First-principles data

Gd₂O₂Te (I4/mmm) was studied in r2SCAN meta-GGA, where its m_e* equals 2.50 m₀.